orthorhombic HfMoSi [Pnma, no. 62] / r2SCAN / specific heat at 300 K: 0.225 J/(g K) / electrons part of heat capacity: 0.9 J/(mol K)
orthorhombic titanium monoaluminide (TiAl) [Pmma, no. 51] / PBEsol+DMFT / electronic heat capacity coefficient γ: 6.226 mJ/(mol K²)
BaCuIrO5 [P-1, no. 2] / r2SCAN / energy above hull: 70 meV/atom / cohesive energy: 4.78 eV/atom / states at Fermi level: 0.28 per eV per atom / unenhanced Sommerfeld coefficient: 5.36 mJ/(mol K²) / density: 7.51 g/cm³ / formation energy with spin-orbit coupling: -1.381 eV/atom
monoclinic PtHfO$_{4}$ [P2/c, no. 13] / r²SCAN, quasi-harmonic to first order, at constant pressure, with the electrons' part, if any / heat capacity at constant pressure at 300 K by r2SCAN: 111.6 J/(mol K)
tetragonal Cd$_{4}$TeS$_{3}$ [I$\bar{4}$2m, no. 121] / r²SCAN+rVV10, harmonic, at constant volume / harmonic heat capacity at 298 K by r2SCAN: 188.0 J/(mol K)
cubic CoFeAs [F$\bar{4}$3m, no. 216] / PBEsol+DMFT / electronic heat capacity coefficient γ: 42.00 mJ/(mol K²)
tetragonal Ni$_{2}$STe [P$\bar{4}$m2, no. 115] / PBEsol+DMFT / electronic heat capacity coefficient γ: 10.756 mJ/(mol K²)
Ta2Nb5Ru [Pbam] / r2SCAN / energy above hull: 10 meV/atom / cohesive energy: 6.95 eV/atom / states at Fermi level: 0.87 per eV per atom / unenhanced Sommerfeld coefficient: 16.48 mJ/(mol K²) / density: 11.09 g/cm³ / formation energy with spin-orbit coupling: -0.157 eV/atom
triclinic Pt$_{7}$Ni$_{4}$ [P$\bar{1}$, no. 2] / PBEsol+DMFT / electronic heat capacity coefficient γ: 87.21 mJ/(mol K²)
trigonal Hf$_{2}$Cu$_{4}$ZnAl [P$\bar{3}$m1, no. 164] / r2SCAN / energy above hull: 14 meV/atom / cohesive energy: 4.46 eV/atom / states at Fermi level: 0.35 per eV per atom / unenhanced Sommerfeld coefficient: 6.56 mJ/(mol K²) / density: 9.82 g/cm³ / formation energy with spin-orbit coupling: -0.286 eV/atom
SnSi7 [R3] / r2SCAN / lowest optical phonon at the zone centre (negative if imaginary): 109.5 cm⁻¹ / heat capacity at constant pressure at 300 K: 168.24 J/(mol K) / entropy at 298.15 K: 186.32 J/(mol K)
tetragonal Zr$_{2}$PtAl$_{2}$ [P4/mbm, no. 127] / r2SCAN / energy above hull: 47 meV/atom / cohesive energy: 5.71 eV/atom / states at Fermi level: 0.32 per eV per atom / unenhanced Sommerfeld coefficient: 3.80 mJ/(mol K²) / density: 7.85 g/cm³ / formation energy with spin-orbit coupling: -0.855 eV/atom
Ti4SiC2As [P-6m2] / r2SCAN / energy above hull: 36 meV/atom / cohesive energy: 6.11 eV/atom / states at Fermi level: 0.35 per eV per atom / unenhanced Sommerfeld coefficient: 6.64 mJ/(mol K²) / density: 5.05 g/cm³
tetragonal SrMo$_{2}$Si$_{2}$C [P4/mmm, no. 123] / PBEsol+DMFT / electronic heat capacity coefficient γ: 8.208 mJ/(mol K²)
CoPdNi [Imm2] / PBEsol+DMFT / electronic heat capacity coefficient γ: 98.73 mJ/(mol K²)
tetragonal CrFe$_{5}$Cu$_{2}$ [I4/mmm, no. 139] / PBEsol+DMFT / electronic heat capacity coefficient γ: 185.28 mJ/(mol K²)
BiScSe3 [P21/m] / r²SCAN+rVV10 / vibrational entropy (50 K): 32.0 J/(mol K) / vibrational entropy (100 K): 82.0 J/(mol K) / vibrational entropy (200 K): 154.5 J/(mol K) / vibrational entropy (298 K): 201.0 J/(mol K) / vibrational entropy (600 K): 286.5 J/(mol K) / vibrational entropy (1000 K): 350.0 J/(mol K)
triclinic C$_{18}$H$_{20}$CuN$_{4}$O$_{6}$ [P$\bar{1}$, no. 2] / r²SCAN+rVV10 / isochoric heat capacity (50 K): 98 J/(mol K) / isochoric heat capacity (100 K): 196 J/(mol K) / isochoric heat capacity (200 K): 328 J/(mol K) / isochoric heat capacity (298 K): 451 J/(mol K) / isochoric heat capacity (600 K): 750 J/(mol K) / isochoric heat capacity (1000 K): 951 J/(mol K)
tetragonal La$_{2}$Rh$_{5}$GaB$_{2}$ [P4/mbm, no. 127] / r2SCAN / energy above hull: 101 meV/atom / cohesive energy: 5.72 eV/atom / states at Fermi level: 0.35 per eV per atom / unenhanced Sommerfeld coefficient: 8.3 mJ/(mol K²) / density: 9.65 g/cm³
trigonal NaLi$_{2}$AcBi$_{2}$ [P$\bar{3}$m1, no. 164] / r²SCAN+rVV10 / vibrational entropy (50 K): 40.2 J/(mol K) / vibrational entropy (100 K): 97.2 J/(mol K) / vibrational entropy (200 K): 178.2 J/(mol K) / vibrational entropy (298 K): 232.8 J/(mol K) / vibrational entropy (600 K): 333.6 J/(mol K) / vibrational entropy (1000 K): 409.8 J/(mol K)
monoclinic Sc$_{2}$Ti$_{2}$O$_{7}$ [C2/m, no. 12] / r²SCAN, quasi-harmonic to first order, at constant pressure, with the electrons' part, if any / heat capacity at constant pressure at 300 K by r2SCAN: 205 J/(mol K)
tetragonal BaMnAgP [P4/nmm, no. 129] / r2SCAN / energy above hull: 70 meV/atom / cohesive energy: 3.58 eV/atom / states at Fermi level: 0.32 per eV per atom / unenhanced Sommerfeld coefficient: 3.04 mJ/(mol K²) / density: 5.75 g/cm³
Fe$_{82}$Co$_{6}$Zr$_{6}$B$_{6}$ metallic glass / r2SCAN (remark: a learned potential made the glass) / vibrational entropy at 300 K: 3.48 k_B per atom / zero-point energy: 39.3 meV/atom
Zr4Fe2Ga5 [P2/m] / r2SCAN / energy above hull: 175 meV/atom / cohesive energy: 4.61 eV/atom / states at Fermi level: 0.47 per eV per atom / unenhanced Sommerfeld coefficient: 12.2 mJ/(mol K²) / density: 7.08 g/cm³